Computed values

A-type yttrium sesquioxide, at 8 GPa
functional: DFT-HSE06
calculated smallest direct gap: 6.395 eV
expt.: Y2O3 (Ia-3) at ambient pressure: band gap 5.6 eV (approximate)